When La₄Cu₅Sb₈ (P4mm, no. 99) is calculated with r2SCAN+rVV10, the first-step magnesium uptake by weight of starting material is 1.3 %.
When Hf₆CoGeSb (P6̄, no. 174) is calculated with r2SCAN meta-GGA, the first-step magnesium uptake by weight of starting material is 0.9 %.